Computed values

formula  symmetry  functional  r2SCAN gap with the coupling [eV]
Li3IrH4  Cmcm  r2SCAN + SOC  0.22